{"compound": "K4CuFeS4", "space_group": "I222", "method": "r2SCAN", "unit cell volume (20 atoms) [Å³]": 510.4, "volume per atom [Å³]": 25.52}
{"compound": "MgTa2N4", "space_group": "I-42d", "method": "B3LYP", "unit cell volume [Å³]": 350.0, "number of atoms in the cell": 28}
{"compound": "L11 PdAg", "space_group": "R-3m", "method": "PBEsol", "volume of the conventional unit cell (hexagonal axes) [Å³]": 93.80, "number of formula units Z": 3, "volume per atom [Å³]": 15.63}
{"compound": "LaAcAl4", "space_group": "P6/mmm", "method": "r2SCAN", "unit cell volume (6 atoms) [Å³]": 161.4, "volume per atom [Å³]": 26.90}
{"compound": "Zn4Te3Se", "space_group": "Cm", "method": "Stillinger-Weber (force field)", "volume of the conventional unit cell (16 atoms) [Å³]": 561.9}
{"compound": "Zr2GaC", "space_group": "R3m", "method": "r2SCAN", "unit cell volume (hexagonal axes) [Å³]": 204.5, "number of formula units Z": 3, "volume per atom [Å³]": 17.04}
{"compound": "GaBNP", "space_group": "P3m1", "method": "PBE+D3", "unit cell volume (4 atoms) [Å³]": 47.49, "volume per atom [Å³]": 11.87}
{"compound": "YTiSi", "space_group": "P4/nmm", "method": "PBE", "volume of the conventional unit cell (6 atoms) [Å³]": 123.7}
{"compound": "Ta4ZnAlN2", "space_group": "P-6m2", "method": "PBEsol", "cell volume (8 atoms) [Å³]": 108.5}
{"compound": "sphalerite-type ZnPo", "method": "B3LYP", "unit cell volume (8 atoms) [Å³]": 270.0}
{"compound": "CdPb2Te3", "space_group": "C2", "method": "rev-vdW-DF2", "volume of the unit cell [Å³]": 424.8, "number of formula units Z": 2}
{"compound": "Sr3Au4In7", "space_group": "C2/m", "method": "r2SCAN", "cell volume V (Z = 2) [Å³]": 699.4, "volume per atom [Å³]": 24.98}
{"compound": "Ti4CrS4", "space_group": "I4/m", "method": "r2SCAN", "conventional cell volume (Z = 2) [Å³]": 282.8}
{"compound": "K2MoCl6", "space_group": "I4/mmm", "method": "r2SCAN", "unit cell volume (18 atoms) [Å³]": 483.8}
{"compound": "LaCo2Ga2", "space_group": "I4/mmm", "method": "r²SCAN+rVV10", "unit cell volume [Å³]": 170.1, "number of formula units Z": 2}
{"compound": "Pt7Sb", "space_group": "Fm-3m", "method": "PBE", "unit cell volume (32 atoms) [Å³]": 519.7, "volume per atom [Å³]": 16.24}
{"compound": "Sc2FeCo", "space_group": "P4/mmm", "method": "PBEsol", "unit cell volume (4 atoms) [Å³]": 58.20}
{"compound": "rock-salt InN", "space_group": "Fm-3m", "method": "PBEsol", "volume of the conventional unit cell (Z = 4) [Å³]": 100.5, "volume per atom [Å³]": 12.57}
{"compound": "Pt3Al", "space_group": "Pm-3m", "method": "PBE", "volume of the conventional unit cell (Z = 1) [Å³]": 60.13, "volume per atom [Å³]": 15.03}
{"compound": "Zn7S6Te", "space_group": "Imm2", "method": "Stillinger-Weber (force field)", "conventional cell volume (28 atoms) [Å³]": 592.8}
{"compound": "YAl2CNO", "space_group": "R-3m", "method": "HISS", "volume of the unit cell (hexagonal axes, 36 atoms) [Å³]": 433.5, "volume per atom [Å³]": 12.04}
{"compound": "IrRh4Al5", "space_group": "P4/m", "method": "PBEsol", "cell volume [Å³]": 131.8, "number of atoms in the cell": 10}
{"compound": "Ba2YFe3O8", "space_group": "P4/mmm", "method": "PBEsol", "volume of the unit cell [Å³]": 169.2, "number of formula units Z": 1, "volume per atom [Å³]": 12.09}
{"compound": "PuFeH5", "space_group": "Immm", "method": "r2SCAN", "unit cell volume [Å³]": 111.6, "number of atoms in the cell": 14}